CaLa6Zn5 (space group Cmmm) / r²SCAN / C_abs/V of a small sphere in water (400–700 nm) 20 μm²/μm³ / C_abs/V of a small sphere in water (700–1350 nm) 4.4 μm²/μm³
Ni6ZnAl5 (space group Cmmm) / r²SCAN / bare intraband plasma frequency ħω_p 6.81 eV / smallest principal value of unscreened ħω_p 6.62 eV / first (lowest) plasmon energy 18.06 eV / LSPR quality factor −ε′/ε″ (λ = 633 nm) 0.21 / solar absorptivity of the opaque material 37 % / T_vis of a 10 nm film 47 %